Calculated properties

Within r2SCAN, Sc₄RuPt₂ (space group #166) is found to have an unscreened Drude ħω_p of 4.15 eV, a lowest bare plasma energy over all polarisations of 4.05 eV, a lowest plasmon energy of 12.26 eV, a plasmonic figure of merit −ε′/ε″ at 633 nm of 0.25, a solar absorptance αs (opaque) of 47 % and a visible light transmittance of a 10 nm film of 32 %. Y₂Cu₁₅Al₂ (space group #166) was studied in r2SCAN, where its unscreened Drude ħω_p equals 4.79 eV, its lowest bare plasma energy over all polarisations equals 4.67 eV, its lowest plasmon energy equals 12.53 eV, its plasmonic figure of merit −ε′/ε″ at 633 nm equals 0.97, its solar absorptance αs (opaque) equals 25 % and its visible light transmittance of a 10 nm film equals 33 %. Within r2SCAN, La₃PdN (space group #62) is found to have an unscreened Drude ħω_p of 2.39 eV, a lowest bare plasma energy over all polarisations of 2.13 eV, a lowest plasmon energy of 11.34 eV, a plasmonic figure of merit −ε′/ε″ at 633 nm of 0.23, a solar absorptance αs (opaque) of 47 % and a visible light transmittance of a 10 nm film of 41 %. Y₃PtGa₅ (space group #189) was studied in r2SCAN, where its unscreened Drude ħω_p equals 2.59 eV, its lowest bare plasma energy over all polarisations equals 2.36 eV, its lowest plasmon energy equals 14.32 eV, its solar absorptance αs (opaque) equals 47 %, its visible light transmittance of a 10 nm film equals 16 % and its width of the hyperbolic region equals 0.00 eV. PtZnSn (space group Pnma) was studied in r2SCAN, where its unscreened Drude ħω_p equals 6.41 eV, its lowest bare plasma energy over all polarisations equals 6.05 eV, its lowest plasmon energy equals 14.53 eV, its plasmonic figure of merit −ε′/ε″ at 633 nm equals 1.7, its solar absorptance αs (opaque) equals 26 % and its visible light transmittance of a 10 nm film equals 44 %. Nb2PdSn (space group Immm) was studied in r2SCAN, where its unscreened Drude ħω_p equals 5.27 eV, its lowest bare plasma energy over all polarisations equals 3.39 eV, its lowest plasmon energy equals 19.83 eV, its solar absorptance αs (opaque) equals 40 %, its visible light transmittance of a 10 nm film equals 20 % and its width of the hyperbolic region equals 0.00 eV. CaInBi (space group #62) was studied in r2SCAN+rVV10, where its unscreened Drude ħω_p equals 2.72 eV, its lowest bare plasma energy over all polarisations equals 2.54 eV, its lowest plasmon energy equals 11.66 eV, its solar absorptance αs (opaque) equals 48 %, its visible light transmittance of a 10 nm film equals 21 % and its width of the hyperbolic region equals 0.00 eV. Within r2SCAN, NbRh4Ga5 (space group P4/mmm) is found to have an unscreened Drude ħω_p of 3.92 eV, a lowest bare plasma energy over all polarisations of 3.62 eV, a lowest plasmon energy of 19.07 eV, a plasmonic figure of merit −ε′/ε″ at 633 nm of 0.04, a solar absorptance αs (opaque) of 43 % and a visible light transmittance of a 10 nm film of 27 %. MoPd₃ (space group #59) was studied in r2SCAN, where its unscreened Drude ħω_p equals 4.33 eV, its lowest bare plasma energy over all polarisations equals 2.72 eV, its lowest plasmon energy equals 9.09 eV, its solar absorptance αs (opaque) equals 34 %, its visible light transmittance of a 10 nm film equals 9 % and its width of the hyperbolic region equals 0.00 eV. Within r2SCAN, AgInSn (space group P1) is found to have an unscreened Drude ħω_p of 5.69 eV, a lowest bare plasma energy over all polarisations of 4.77 eV, a lowest plasmon energy of 12.02 eV, a plasmonic figure of merit −ε′/ε″ at 633 nm of 0.84, a solar absorptance αs (opaque) of 24 % and a visible light transmittance of a 10 nm film of 15 %. Y3Si2 (space group P4/mbm) was studied in r2SCAN, where its unscreened Drude ħω_p equals 2.40 eV, its lowest bare plasma energy over all polarisations equals 2.12 eV, its lowest plasmon energy equals 14.49 eV, its solar absorptance αs (opaque) equals 52 %, its visible light transmittance of a 10 nm film equals 28 % and its width of the hyperbolic region equals 0.00 eV. MnPd₇P₂ (space group #139) was studied in r2SCAN, where its unscreened Drude ħω_p equals 4.57 eV, its plasmonic figure of merit −ε′/ε″ at 633 nm equals 0.10, its solar absorptance αs (opaque) equals 42 %, its visible light transmittance of a 10 nm film equals 25 %, its width of the hyperbolic region equals 0.00 eV and its average interband ε₂ between 800 and 2500 nm equals 29. Co₅Pt (space group #65) was studied in r2SCAN, where its unscreened Drude ħω_p equals 6.52 eV, its lowest bare plasma energy over all polarisations equals 6.42 eV, its plasmonic figure of merit −ε′/ε″ at 633 nm equals 0.46, its solar absorptance αs (opaque) equals 29 %, its visible light transmittance of a 10 nm film equals 19 % and its width of the hyperbolic region equals 0.00 eV. Ba2Pt4CuSn3 (space group P-4m2) was studied in r2SCAN, where its unscreened Drude ħω_p equals 4.34 eV, its lowest bare plasma energy over all polarisations equals 3.10 eV, its lowest plasmon energy equals 11.72 eV, its plasmonic figure of merit −ε′/ε″ at 633 nm equals 0.27, its solar absorptance αs (opaque) equals 40 % and its visible light transmittance of a 10 nm film equals 37 %. Within r2SCAN, Sc₃CoAl₃Ge₂ (space group #189) is found to have an unscreened Drude ħω_p of 2.85 eV, a lowest bare plasma energy over all polarisations of 2.73 eV, a lowest plasmon energy of 16.27 eV, a solar absorptance αs (opaque) of 50 %, a visible light transmittance of a 10 nm film of 21 % and a width of the hyperbolic region of 0.00 eV. Within r2SCAN, NdCoSi (space group #129) is found to have an unscreened Drude ħω_p of 2.30 eV, a lowest plasmon energy of 15.43 eV, a solar absorptance αs (opaque) of 50 %, a visible light transmittance of a 10 nm film of 29 % and an average interband ε₂ between 800 and 2500 nm of 29. TiV₂B₆ (space group #191) was studied in r2SCAN, where its unscreened Drude ħω_p equals 5.42 eV, its lowest bare plasma energy over all polarisations equals 5.19 eV, its lowest plasmon energy equals 11.55 eV, its solar absorptance αs (opaque) equals 40 %, its visible light transmittance of a 10 nm film equals 24 % and its width of the hyperbolic region equals 0.00 eV. Within r2SCAN, IrPdP (space group P4/nmm) is found to have an unscreened Drude ħω_p of 3.01 eV, a lowest plasmon energy of 21.32 eV, a solar absorptance αs (opaque) of 50 %, a visible light transmittance of a 10 nm film of 27 %, a width of the hyperbolic region of 0.00 eV and an average interband ε₂ between 800 and 2500 nm of 20. Within r2SCAN, NdS2 (space group P4/nmm) is found to have an unscreened Drude ħω_p of 5.08 eV, a lowest bare plasma energy over all polarisations of 0.23 eV, a lowest plasmon energy of 2.39 eV, an energy width of the transparent range above the plasmon of 0.00 eV and a solar absorptance αs (opaque) of 49 %. Within r2SCAN, VWP2 (space group P-3m1) is found to have an unscreened Drude ħω_p of 4.18 eV, a lowest bare plasma energy over all polarisations of 3.85 eV, a lowest plasmon energy of 22.78 eV, a solar absorptance αs (opaque) of 44 %, a visible light transmittance of a 10 nm film of 21 % and a width of the hyperbolic region of 0.00 eV. TeSe (space group #87) was studied in r2SCAN+rVV10, where its unscreened Drude ħω_p equals 5.93 eV, its lowest bare plasma energy over all polarisations equals 2.26 eV, its lowest plasmon energy equals 6.31 eV, its plasmonic figure of merit −ε′/ε″ at 633 nm equals 0.46 and its solar absorptance αs (opaque) equals 35 %. Y₂Ni₃Si₂ (space group #12) was studied in r2SCAN, where its unscreened Drude ħω_p equals 3.88 eV, its lowest bare plasma energy over all polarisations equals 2.84 eV, its lowest plasmon energy equals 16.25 eV, its plasmonic figure of merit −ε′/ε″ at 633 nm equals 0.13, its solar absorptance αs (opaque) equals 45 % and its visible light transmittance of a 10 nm film equals 32 %. Within r2SCAN, YPd₅Sn₂ (space group #71) is found to have an unscreened Drude ħω_p of 4.26 eV, a lowest bare plasma energy over all polarisations of 2.94 eV, a lowest plasmon energy of 11.10 eV, a solar absorptance αs (opaque) of 42 %, a visible light transmittance of a 10 nm film of 28 % and a width of the hyperbolic region of 0.00 eV. Ca₂ZrIr₄Ga₃ (space group #115) was studied in r2SCAN, where its unscreened Drude ħω_p equals 3.40 eV, its lowest bare plasma energy over all polarisations equals 2.31 eV, its lowest plasmon energy equals 14.33 eV, its solar absorptance αs (opaque) equals 47 %, its visible light transmittance of a 10 nm film equals 29 % and its width of the hyperbolic region equals 0.00 eV. Zr₃Pd₇Si₄ (space group #12) was studied in r2SCAN, where its unscreened Drude ħω_p equals 2.47 eV, its lowest bare plasma energy over all polarisations equals 2.26 eV, its lowest plasmon energy equals 16.40 eV, its solar absorptance αs (opaque) equals 44 %, its visible light transmittance of a 10 nm film equals 22 % and its width of the hyperbolic region equals 0.00 eV. Within r2SCAN, Sm₂Cu₂In (space group #127) is found to have an unscreened Drude ħω_p of 3.63 eV, a lowest bare plasma energy over all polarisations of 3.15 eV, a lowest plasmon energy of 12.98 eV, a plasmonic figure of merit −ε′/ε″ at 633 nm of 0.12, a solar absorptance αs (opaque) of 43 % and a visible light transmittance of a 10 nm film of 31 %. La₄MgGa₃ (space group #123) was studied in r2SCAN, where its unscreened Drude ħω_p equals 2.38 eV, its lowest bare plasma energy over all polarisations equals 2.19 eV, its lowest plasmon energy equals 11.93 eV, its plasmonic figure of merit −ε′/ε″ at 633 nm equals 0.10, its solar absorptance αs (opaque) equals 39 % and its visible light transmittance of a 10 nm film equals 19 %. Within r2SCAN, SrRh₆Sn₃Sb (space group #187) is found to have an unscreened Drude ħω_p of 3.27 eV, a lowest bare plasma energy over all polarisations of 2.99 eV, a lowest plasmon energy of 14.93 eV, a plasmonic figure of merit −ε′/ε″ at 633 nm of 0.07, a solar absorptance αs (opaque) of 45 % and a visible light transmittance of a 10 nm film of 27 %. Within r2SCAN, La₂ZnAl (space group #123) is found to have an unscreened Drude ħω_p of 3.59 eV, a lowest bare plasma energy over all polarisations of 3.45 eV, a lowest plasmon energy of 11.97 eV, a plasmonic figure of merit −ε′/ε″ at 633 nm of 0.11, a solar absorptance αs (opaque) of 39 % and a visible light transmittance of a 10 nm film of 18 %. Y₈P₃OS₄ (space group #166) was studied in r2SCAN, where its unscreened Drude ħω_p equals 3.98 eV, its lowest bare plasma energy over all polarisations equals 3.59 eV, its lowest plasmon energy equals 2.17 eV, its energy width of the transparent range above the plasmon equals 0.00 eV, its plasmonic figure of merit −ε′/ε″ at 633 nm equals 1.1 and its solar absorptance αs (opaque) equals 44 %. Within r2SCAN, YGaGe (space group I41md) is found to have an unscreened Drude ħω_p of 2.83 eV, a lowest plasmon energy of 15.06 eV, a plasmonic figure of merit −ε′/ε″ at 633 nm of 0.07, a solar absorptance αs (opaque) of 43 %, a visible light transmittance of a 10 nm film of 25 % and a width of the hyperbolic region of 0.00 eV. Within r2SCAN, Sc6PdSb2 (space group P-62m) is found to have an unscreened Drude ħω_p of 2.23 eV, a lowest bare plasma energy over all polarisations of 1.46 eV, a lowest plasmon energy of 14.39 eV, a solar absorptance αs (opaque) of 51 %, a visible light transmittance of a 10 nm film of 40 % and a width of the hyperbolic region of 0.00 eV.